## raspite (PbWO4) [P2_1/c, #14]
r2SCAN meta-GGA results
unit cell volume: 363.8 Å³
number of formula units Z: 4
volume per atom: 15.16 Å³

## MgCdSe2 [R3m]
DFT (PBEsol) results
unit cell volume (hexagonal axes): 326.1 Å³
number of formula units Z: 3